DFT results

* monoclinic La<sub>4</sub>Ir<sub>2</sub>In<sub>5</sub> (P2/m, #10): r2SCAN indium 5s occupation number per atom 1.2, In 5s-band center vs. E<sub>F</sub> (occupied states) -5.29 eV, indium 5p occupation number per atom 1.9, In 5p-band center vs. E<sub>F</sub> (occupied states) -2.06 eV
* orthorhombic Mg<sub>5</sub>Pt<sub>6</sub>Zn (Immm, #71): r2SCAN platinum 5d occupation number per atom 9.4, Pt 5d-band center vs. E<sub>F</sub> (occupied states) -3.35 eV, zinc 3d occupation number per atom 10, Zn 3d-band center vs. E<sub>F</sub> (occupied states) -7.33 eV
* hexagonal Ti<sub>6</sub>AgBi<sub>2</sub> (P-62m, #189): r2SCAN Fermi-level density of states 0.76 per eV per atom
* rhombohedral ScAgTe<sub>2</sub> (R3m, #160): PET-OMAD-S+D3(BJ) (machine-learned potential) total energy with respect to the P-3m1 structure 62.69 meV atom⁻¹
* orthorhombic Ba<sub>3</sub>Ag<sub>2</sub>Zn<sub>2</sub> (Immm, #71): r2SCAN ρλ along the worst axis 27.0 ×10⁻¹⁶ Ω m²
* tetragonal Ta<sub>2</sub>NbW (P4/mmm, #123): r2SCAN Fermi-level density of states 1.07 per eV per atom
* tetragonal barium dioxide: the Bethe-Salpeter equation (on r2SCAN's bands) E<sub>b</sub>^BSE (lowest singlet exciton) 0.628 eV, E(S<sub>1</sub>) − E(T<sub>1</sub>) 984.4 meV, oscillator strength of the first bright exciton along its strongest polarization direction 0.4 per nm³, total oscillator strength per unit volume of the lowest-energy bright exciton 0.25 per nm³, splitting between the lowest singlet and the first non-dark singlet 45 meV, E(first bright exciton) − E(S<sub>1</sub>) 45 meV
* Au(110) [Fm-3m] on an IrAs<sub>3</sub>(110) [Im-3] substrate, fit 3: r2SCAN+rVV10 (remark: this method failed a lab check: work of separation) interface separation energy 2.05 J/m²
* cyanospinel zinc potassium cyanide: vdW-DF-cx G (polycrystalline average) 4.10 GPa, Young's modulus (isotropic average) 11.4 GPa, isotropic Poisson ratio ν 0.388, single-crystal elastic constant C11 24.1 GPa, single-crystal elastic constant C12 13.4 GPa, single-crystal elastic constant C13 13.4 GPa
* Cu2Si2AsP3 (C2): r2SCAN copper 3d occupation number per atom 9.6, Cu 3d-band center vs. E<sub>F</sub> (occupied states) -3.13 eV, silicon 3p occupation number per atom 2.5, arsenic 4s occupation number per atom 1.6, As 4s-band center vs. E<sub>F</sub> (occupied states) -10.98 eV, arsenic 4p occupation number per atom 3.7
* tetragonal BaPd<sub>2</sub>Sb<sub>2</sub> (I4/mmm, #139): r2SCAN+rVV10 absorption cross section per particle volume (C<sub>abs</sub>/V) for a small sphere immersed in water, 400 to 700 nm 26 μm²/μm³, absorption cross section per particle volume (C<sub>abs</sub>/V) for a small sphere immersed in water, 700 to 1350 nm 9.8 μm²/μm³
* an amorphous solid of 20.0% Ge, 8.0% Se, 72.0% Te by atoms: r2SCAN+rVV10 (remark: a learned potential made the glass; its conductivities tend to be high) Cahill-Pohl minimum thermal conductivity at 300 K 0.24 W/m·K, high-T Cahill-Watson-Pohl minimum thermal conductivity 0.24 W/m·K, longitudinal sound velocity 2.23 km/s, transverse sound speed c<sub>T</sub> 1.21 km/s